First-principles data

| Compound | Space group | Case | Method | Remark | Result | expt. |
|---|---|---|---|---|---|---|
| orthorhombic Ru2CrNb3 | Cmmm, #65 | - | r²SCAN | - | formation energy relative to the convex hull 42 meV per atom; cohesive energy (E_coh) 6.09 eV/atom; DOS at EF 0.48 per eV per atom; unrenormalised electronic heat capacity coefficient 6.72 mJ/(mol K²); volumetric mass density 9.59 g/cm^3 | - |
| half-Heusler PdMnTe | - | - | r²SCAN | - | formation energy relative to the convex hull 58 meV per atom; cohesive energy (E_coh) 3.66 eV/atom; DOS at EF 0.02 per eV per atom; unrenormalised electronic heat capacity coefficient 0.15 mJ/(mol K²); volumetric mass density 7.61 g/cm^3; energy of formation including the spin-orbit interaction -0.453 eV/atom | - |
| orthorhombic Ru2Ca2O7 | Ima2, #46 | - | r²SCAN | - | constant-volume heat capacity (Cv, 50 K) 31 J/(mol K); constant-volume heat capacity (Cv, 100 K) 87 J/(mol K); constant-volume heat capacity (Cv, 200 K) 170 J/(mol K); constant-volume heat capacity (Cv, 298 K) 213 J/(mol K); constant-volume heat capacity (Cv, 600 K) 255 J/(mol K); constant-volume heat capacity (Cv, 1000 K) 267 J/(mol K) | - |
| orthorhombic Ga4Pd5Ca2 | Fmmm, #69 | - | r²SCAN | - | formation energy relative to the convex hull 46 meV per atom; cohesive energy (E_coh) 4.03 eV/atom; DOS at EF 0.39 per eV per atom; unrenormalised electronic heat capacity coefficient 10.1 mJ/(mol K²); volumetric mass density 7.15 g/cm^3 | - |
| monoclinic Sn2Au3Ti4 | C2/m, #12 | - | r²SCAN | - | formation energy relative to the convex hull 48 meV per atom; cohesive energy (E_coh) 4.34 eV/atom; DOS at EF 0.33 per eV per atom; unrenormalised electronic heat capacity coefficient 7.11 mJ/(mol K²); volumetric mass density 10.47 g/cm^3; energy of formation including the spin-orbit interaction -0.415 eV/atom | - |
| Sc2MoGa5 | I4mm | - | PBEsol+DMFT | - | electronic specific heat coefficient Cel/T 9.616 mJ/(mol K²) | - |
| tetragonal Zn2Ni3W | P4/mmm, #123 | - | PBEsol+DMFT | - | electronic specific heat coefficient Cel/T 8.196 mJ/(mol K²) | - |
| monoclinic RhSrBaO3 | C2/m, #12 | - | r²SCAN | - | constant-volume heat capacity (Cv, 50 K) 30.6 J/(mol K); constant-volume heat capacity (Cv, 100 K) 72.0 J/(mol K); constant-volume heat capacity (Cv, 200 K) 113.4 J/(mol K); constant-volume heat capacity (Cv, 298 K) 130.2 J/(mol K); constant-volume heat capacity (Cv, 600 K) 144.0 J/(mol K); constant-volume heat capacity (Cv, 1000 K) 147.6 J/(mol K) | - |
| rhombohedral YLaS2 | R3m, #160 | - | r²SCAN | - | formation energy relative to the convex hull 58 meV per atom; cohesive energy (E_coh) 5.79 eV/atom; DOS at EF 0.23 per eV per atom; unrenormalised electronic heat capacity coefficient 2.12 mJ/(mol K²); volumetric mass density 5.12 g/cm^3 | - |
| hexagonal Ta2Hf3Ge3 | P6_3/mcm, #193 | - | r²SCAN | - | formation energy relative to the convex hull 15 meV per atom; cohesive energy (E_coh) 6.49 eV/atom; DOS at EF 0.51 per eV per atom; unrenormalised electronic heat capacity coefficient 9.68 mJ/(mol K²); volumetric mass density 12.86 g/cm^3; energy of formation including the spin-orbit interaction -0.671 eV/atom | - |
| hexagonal Ru3Sc3SiP2 | P-62m, #189 | - | r²SCAN | - | formation energy relative to the convex hull 0.0 meV per atom; cohesive energy (E_coh) 5.97 eV/atom; DOS at EF 0.27 per eV per atom; unrenormalised electronic heat capacity coefficient 5.76 mJ/(mol K²); volumetric mass density 6.47 g/cm^3 | - |
| tetragonal Am2PoO2 | I4/mmm, #139 | - | r²SCAN | - | formation energy relative to the convex hull 0.0 meV per atom; cohesive energy (E_coh) 5.12 eV/atom; DOS at EF 0.61 per eV per atom; unrenormalised electronic heat capacity coefficient 7.25 mJ/(mol K²); volumetric mass density 11.27 g/cm^3; energy of formation including the spin-orbit interaction -2.681 eV/atom | - |
| monoclinic W2SeS3 | Pm, #6 | - | r2SCAN+rVV10 | - | constant-volume heat capacity (Cv, 50 K) 22.2 J/(mol K); constant-volume heat capacity (Cv, 100 K) 60.6 J/(mol K); constant-volume heat capacity (Cv, 200 K) 110.4 J/(mol K); constant-volume heat capacity (Cv, 298 K) 129.0 J/(mol K); constant-volume heat capacity (Cv, 600 K) 144.0 J/(mol K); constant-volume heat capacity (Cv, 1000 K) 147.6 J/(mol K) | - |
| Ni6InP | R-3m | - | r²SCAN | - | formation energy relative to the convex hull 114 meV per atom; cohesive energy (E_coh) 4.39 eV/atom; DOS at EF 0.78 per eV per atom; unrenormalised electronic heat capacity coefficient 14.64 mJ/(mol K²); volumetric mass density 8.91 g/cm^3 | - |
| tetragonal WNd2C2 | P4_2/mnm, #136 | - | r²SCAN | 4f levels left out | formation energy relative to the convex hull 0.0 meV per atom; DOS at EF 0.46 per eV per atom; unrenormalised electronic heat capacity coefficient 5.45 mJ/(mol K²); volumetric mass density 9.37 g/cm^3; energy of formation including the spin-orbit interaction -0.290 eV/atom | - |
| orthorhombic Al2AgMgBa | Imm2, #44 | - | r²SCAN | - | formation energy relative to the convex hull 36 meV per atom; cohesive energy (E_coh) 2.99 eV/atom; DOS at EF 0.47 per eV per atom; unrenormalised electronic heat capacity coefficient 5.50 mJ/(mol K²); volumetric mass density 4.29 g/cm^3 | - |
| Cu3PO4 | I-42m | - | r²SCAN | - | formation energy relative to the convex hull 169 meV per atom; cohesive energy (E_coh) 4.49 eV/atom; DOS at EF 0.10 per eV per atom; unrenormalised electronic heat capacity coefficient 1.84 mJ/(mol K²); volumetric mass density 5.32 g/cm^3 | - |
| La2ScNi9 | R-3m | - | r²SCAN | - | formation energy relative to the convex hull 53 meV per atom; cohesive energy (E_coh) 4.74 eV/atom; DOS at EF 0.66 per eV per atom; unrenormalised electronic heat capacity coefficient 18.6 mJ/(mol K²); volumetric mass density 8.19 g/cm^3 | - |
| Sc2GaSn3 | I41/amd | - | r²SCAN | - | formation energy relative to the convex hull 34 meV per atom; cohesive energy (E_coh) 3.92 eV/atom; DOS at EF 0.44 per eV per atom; unrenormalised electronic heat capacity coefficient 6.18 mJ/(mol K²); volumetric mass density 6.47 g/cm^3; energy of formation including the spin-orbit interaction -0.476 eV/atom | - |
| MgCoPd6 | P4/mmm | - | r²SCAN | - | formation energy relative to the convex hull 33 meV per atom; cohesive energy (E_coh) 4.10 eV/atom; DOS at EF 1.02 per eV per atom; unrenormalised electronic heat capacity coefficient 19.20 mJ/(mol K²); volumetric mass density 10.19 g/cm^3 | - |
| orthorhombic WNbTaSi6 | Fmm2, #42 | (100) face, 4.6 Å film | PBEsol+DMFT | - | electronic specific heat coefficient Cel/T 14.769 mJ/(mol K²) | - |
| hexagonal Pd6Ca2P3 | P-62m, #189 | - | r2SCAN, harmonic, at constant volume | - | Cv (r2SCAN, harmonic, T = 298 K) 255 J/(mol K) | - |
| Sr4Ga11Ge12 | Pm-3n | element: Sr | a learned potential, harmonic, on a structure that the potential relaxed and DFT didn't | - | upper-to-lower edge frequency ratio of the lowest phonon band gap (machine-learning potential, 1 if no gap) 1.04; vibrational zero-point energy calculated with a machine learning force field 25.5 meV per atom; S_vib (298 K, MLIP) 1110 J/(mol K); average vibrational frequency of Sr from a machine-learning potential 52 cm^-1 | - |
| cubic AuPdLaCa | F-43m, #216 | - | r²SCAN | - | formation energy relative to the convex hull 50 meV per atom; cohesive energy (E_coh) 4.18 eV/atom; DOS at EF 0.61 per eV per atom; unrenormalised electronic heat capacity coefficient 5.76 mJ/(mol K²); volumetric mass density 8.26 g/cm^3; energy of formation including the spin-orbit interaction -0.802 eV/atom | - |
| CuAu-ordered Ga2AsSb | P-4m2, #115 | - | PBEsol | - | entropy at 298.15 K 144.76 J/(mol K) | - |
| A15 V3Si | Pm-3n | - | PBEsol+DMFT | - | electronic specific heat coefficient Cel/T 25.024 mJ/(mol K²) | Sommerfeld coefficient 52.8 mJ/(mol K²) (A15) |
| rhombohedral CuCo9WTa | R3m, #160 | - | PBEsol+DMFT | - | electronic specific heat coefficient Cel/T 110.20 mJ/(mol K²) | - |
| orthorhombic Zn5FeSc6 | Immm, #71 | - | r²SCAN | - | formation energy relative to the convex hull 32 meV per atom; cohesive energy (E_coh) 3.35 eV/atom; DOS at EF 0.65 per eV per atom; unrenormalised electronic heat capacity coefficient 18.4 mJ/(mol K²); volumetric mass density 5.00 g/cm^3 | - |
| DyV6Sn6 | P6/mmm | - | r²SCAN | 4f levels left out | formation energy relative to the convex hull 5 meV per atom; DOS at EF 0.31 per eV per atom; unrenormalised electronic heat capacity coefficient 9.4 mJ/(mol K²); volumetric mass density 8.20 g/cm^3; energy of formation including the spin-orbit interaction -0.260 eV/atom | - |
| orthorhombic AuPd14Te | Amm2, #38 | - | r²SCAN | - | formation energy relative to the convex hull 55 meV per atom; cohesive energy (E_coh) 3.98 eV/atom; DOS at EF 1.17 per eV per atom; unrenormalised electronic heat capacity coefficient 44.0 mJ/(mol K²); volumetric mass density 12.12 g/cm^3; energy of formation including the spin-orbit interaction -0.037 eV/atom | - |
| Sr2Rh | Fm-3m | - | r²SCAN | - | lowest zone-center optical phonon frequency (negative if imaginary) 101.5 cm^-1; linear CTE α_avg (300 K) 20.02 ×10⁻⁶ K⁻¹; Gruneisen gamma at 300 K 1.575; CP(T = 300 K) 77.46 J/(mol K); entropy at 298.15 K 148.53 J/(mol K) | - |
| LaAuGa2 | Cmcm | - | r²SCAN | - | formation energy relative to the convex hull 59 meV per atom; cohesive energy (E_coh) 4.00 eV/atom; DOS at EF 0.26 per eV per atom; unrenormalised electronic heat capacity coefficient 2.40 mJ/(mol K²); volumetric mass density 9.42 g/cm^3; energy of formation including the spin-orbit interaction -0.752 eV/atom | - |